Simulation summary

LiY(BH4)4 in P-42m
functional: r²SCAN and r²SCAN+rVV10
remark: signs depend on the cell's orientation
r41 (electronic contribution): -0.87 pm/V
r63 (electronic contribution): -0.79 pm/V

Y4Zr3O12 in P1
functional: r2SCAN
remark: signs depend on the cell's orientation
r11 (electronic contribution): 0.12 pm/V
r13 (electronic contribution): -0.07 pm/V
r53 (electronic contribution): 0.11 pm/V
r12 (electronic contribution): 0.09 pm/V
r22 (electronic contribution): 0.10 pm/V
r23 (electronic contribution): 0.01 pm/V

Ag5PS4Cl2 in Amm2
functional: r2SCAN
remark: signs depend on the cell's orientation
r33 (electronic contribution): 0.10 pm/V
r51 (electronic contribution): -0.64 pm/V
r42 (electronic contribution): 0.97 pm/V
r23 (electronic contribution): 0.88 pm/V
r13 (electronic contribution): -0.63 pm/V

tetragonal ZnBeSi$_2$P$_4$ in No. 82
functional: r2SCAN
remark: signs depend on the cell's orientation
r63 (electronic contribution): 1.70 pm/V
r41 (electronic contribution): 1.67 pm/V
r51 (electronic contribution): 0.08 pm/V
r13 (electronic contribution): 0.08 pm/V

monoclinic Ga$_2$InN$_3$ in No. 9
functional: r2SCAN
remark: signs depend on the cell's orientation
r33 (electronic contribution): -0.20 pm/V
r11 (electronic contribution): -0.16 pm/V
r62 (electronic contribution): 0.28 pm/V
r21 (electronic contribution): 0.28 pm/V
r13 (electronic contribution): -0.17 pm/V
r51 (electronic contribution): -0.17 pm/V

monoclinic Nb$_2$P$_4$O$_{15}$ in No. 4
functional: r2SCAN
remark: signs depend on the cell's orientation
r22 (electronic contribution): 0.27 pm/V
r63 (electronic contribution): -0.02 pm/V
r43 (electronic contribution): 0.24 pm/V
r61 (electronic contribution): 0.11 pm/V
r32 (electronic contribution): 0.23 pm/V
r52 (electronic contribution): -0.02 pm/V

tetragonal Zn$_2$GeSiN$_4$ in No. 82
functional: r2SCAN
remark: signs depend on the cell's orientation
r41 (electronic contribution): -0.67 pm/V
r63 (electronic contribution): -0.66 pm/V
r51 (electronic contribution): 0.16 pm/V
r13 (electronic contribution): 0.16 pm/V

monoclinic C$_{14}$H$_{20}$Cl$_2$N$_2$Na$_2$O$_7$S$_2$ in No. 5
functional: r²SCAN and r²SCAN+rVV10
remark: signs depend on the cell's orientation
r43 (electronic contribution): -0.26 pm/V
r32 (electronic contribution): -0.24 pm/V
r41 (electronic contribution): -0.01 pm/V
r22 (electronic contribution): 0.31 pm/V
r61 (electronic contribution): -0.01 pm/V
r63 (electronic contribution): 0.00 pm/V